monoclinic hafnium zirconium nickel sulfide (HfZrNiS₄) (Cm, no. 8) | TPSSh | cell volume V 265.9 Å³ | number of formula units Z 2 | volume per atom 18.99 Å³
cubic RuLiSrBaO₆ (F4̄3m, no. 216) | PBEsol | cell volume V 487.5 Å³ | number of atoms in the cell 40
monoclinic Pb₈O₁₃P₂ (C2/m, no. 12) | r2SCAN+rVV10 | cell volume V (92 atoms) 1528 Å³
orthorhombic Hf₄TeS (Pmma, no. 51) | PBEsol | cell volume V 250.2 Å³ | number of formula units Z 2
cubic Cu₄I₃Cl (P4̄3m, no. 215) | PBEsol | cell volume V 194.2 Å³ | number of atoms in the cell 8
cubic scandium cobalt carbide (ScCo₃C) (Pm3̄m, no. 221) | r2SCAN | cell volume V (5 atoms) 56.30 Å³
hexagonal barium selenide (BaSe) (P6₃/mmc, no. 194) | TM | cell volume V (4 atoms) 141.9 Å³
Nb2WCN2 (Amm2) | SevenNet-l3i5 (machine-learned potential) | cell volume V 134.0 Å³ | number of atoms in the cell 12
trigonal barium zinc oxide (BaZnO₂) (P3₁21, no. 152) | PBEsol | cell volume V (Z = 3) 198.1 Å³
rhombohedral La₆CoRh₂Ir intermetallic (R3, no. 146) | r2SCAN | cell volume V (hexagonal axes, 30 atoms) 867.6 Å³
orthorhombic iron palladium boride (FePdB₂) (Amm2, no. 38) | PET-OMat-S (machine-learned potential) | cell volume V (8 atoms) 74.30 Å³
A15 IrTi₃ (Pm3̄n, no. 223) | r2SCAN | cell volume V 124.7 Å³ | number of atoms in the cell 8